Simulation summary

compound; space group; case; theory; remark; PL band width W(300 K) for electron capture by the +1 state [eV]
rhombohedral AlGaO₃; R32, #155; chromium-on-gallium substitution (CrGa); hybrid DFT (HSE06); further charges may be stable; 0.80